We ran GGA-PBEsol on Al₄Co₂RhIr [P4/mmm] and found that its unit-cell volume (16 atoms) is 197.8 Å³ and its volume per atom is 12.36 Å³.
We ran r²SCAN on ZrRh2Pd2 [Cmmm] and found that its unit-cell volume is 307.4 Å³ and its number of atoms in the cell is 20.
When Rh₃Sr₄C₅ [C2/m] is calculated with GGA-PBEsol, the unit-cell volume is 444.5 Å³ and the number of atoms in the cell is 24.
When L10 NiZn [P4/mmm] is calculated with GGA-PBE, the unit-cell volume is 24.19 Å³, the number of formula units Z is 1 and the volume per atom is 12.10 Å³.